First-principles data

Task: estimate the r²SCAN result for CrO (No. 131) (-1.6% biaxial strain in the (001) plane) (remark: doubtful).
Answer: direction-averaged hole mass mh (harmonic mean) 3.419 m_e